Simulation summary

C15H9Br3N2O2 [P1] | r2SCAN+rVV10 | avg. Bader charge (C): 0.26 e | avg. Bader charge (H): 0.14 e | avg. Bader charge (O): -1.23 e | avg. Bader charge (N): -1.33 e | avg. Bader charge (Br): -0.02 e
Sn₂InPt₂RhY₃ [#38] | DFT-r2SCAN | avg. Bader charge (Y): 1.74 e | avg. Bader charge (Rh): -1.24 e | avg. Bader charge (Pt): -1.86 e | avg. Bader charge (In): -0.05 e | avg. Bader charge (Sn): -0.10 e
LiNaCO₃ [#189] | DFT-r2SCAN | avg. Bader charge (Na): 0.89 e | avg. Bader charge (Li): 0.90 e | avg. Bader charge (C): 2.36 e | avg. Bader charge (O): -1.39 e
V₄TaB₆ [#65] | DFT-r2SCAN | avg. Bader charge (Ta): 1.57 e | avg. Bader charge (V): 1.10 e | avg. Bader charge (B): -1.00 e